crystal; symmetry; case; theory; remark; result
La3IrPd2Sn3; P-62m; -; r2SCAN; -; "plasma frequency ω_p 2.61 eV; rms Fermi velocity ⟨v_F²⟩^(1/2) 4.30 ×10⁵ m/s; resistivity–mean free path product (ρλ) 32.6 ×10⁻¹⁶ Ω m²; lowest Drude plasma frequency 2.32 eV; largest intraband plasma frequency 3.12 eV; electrical resistivity times electron mean free path (ρ·λ) for transport along the best axis 23.0 ×10⁻¹⁶ Ω m²"
Ba2GaAgO4; P4/mmm; -; HSE06; -; bulk modulus 94 GPa
BaSrCaFeO6; F-43m; -; PBEsol+DMFT; -; "largest paramagnetic-state d-shell local moment at long times 2.647 μB; instantaneous d-shell moment (maximum over sites) 2.956 μB"
Ba2Sr2MnFeTaWO12(0001) surface; R3; -; r2SCAN; may be polar; E_surf 1.12 J/m2
Na2Ca(O2)2; Immm; -; r2SCAN+rVV10; -; magnetization M 0.00 μB per atom
NbIr2Al; Fm-3m; -; vdW-DF3-opt1; -; E_f -0.51 eV/atom
tetragonal Zn3P2(001)/cubic ZnGa2O4(100) stack; -; -; r2SCAN+rVV10; -; shortest distance across the interface 1.88 Å
PbGe3Si2N8; R-3m; -; r2SCAN; doubtful: two programs disagree under PBEsol; E_f 0.00 eV/atom
AlB3As4; R3m; -; PBEsol; -; lowest ω_opt(Γ) (< 0 if imaginary) 66.97 cm⁻¹
Fe2Ir; C2/m; -; r2SCAN; metallic, and in good metals electrons carry most of the heat; "ratio of bulk modulus to shear modulus 2.62; longitudinal speed of sound 4.94 km/s; S-wave velocity V_S 2.48 km/s; mean acoustic wave velocity 2.79 km/s; Debye temperature T_D 354 K; minimum lattice contribution to the thermal conductivity 1.0 W/(m·K)"
NaInGe2O6 pyroxene; -; calculated at 300 K; r2SCAN; -; "frequency at 50% cumulative lattice thermal conductivity for 100 nm grains 66 cm⁻¹; frequency at 90% cumulative lattice thermal conductivity for 100 nm grains 221 cm⁻¹"
tetragonal InGaSb2(100) [zincblende (110)] on top of SiO2(001) [I-42d]; -; -; r2SCAN+rVV10 with HSE06 band edges; -; barrier height for holes going from the film to the substrate 4.45 eV
Cd5ZnBr12; C2/m; -; HSE06; -; bandgap calculated with spin–orbit coupling (SOC) 3.94 eV
Sr2K2NiO2Se2; I4/mmm; -; r2SCAN; doubtful; lowest ω_opt(Γ) (< 0 if imaginary) -40.10 cm⁻¹
Ba4Y3LuO10; Cm; -; PBEsol; -; "Hill-averaged shear modulus G_H 42.63 GPa; aggregate Young's modulus Y (VRH) 110.7 GPa; maximum phonon frequency at Γ (simulation cell) 642.6 cm⁻¹; ΔH_mix relative to Ba2Lu2O5 (Ima2) and Ba2Y2O5 (Ima2) -1.472 meV atom⁻¹; Poisson's ratio (Hill) 0.298; speed of sound (longitudinal, polycrystalline) 5.003 km/s"
CsUO2(SeO3)Cl(001) surface; P21/c; terminated by O over Cs, from the bulk band edges; r2SCAN; -; surface ionization potential 6.67 eV